Calculated properties

DFT-HSE06 run on Sr2SiB2O7 (P-42_1m, no. 113) finished: net magnetic moment μ = 0.00 μ_B/atom
r²SCAN+U run on Cs2FeVF6 (Fm-3m) (remark: the magnetic order is undecided) finished: net magnetic moment μ = 0.70 μ_B/atom